Crystal & Symmetry & Theory & Remark & Energy of mixing from MoO2 and WO2 in the Fm-3m structure [meV/atom] \\
\hline
ordered Mo$_{0.5}$W$_{0.5}$O$_{2}$ & P4/mmm & SOGGA & doubtful: the cell and its end members may not have kept one structure & -15.76 \\